DFT results

Compound; Symmetry; Theory; r2SCAN resistivity of a square wire of width 8 nm at 300 K [uOhm cm]
Ti₅C₄H; #87; r²SCAN; 39.3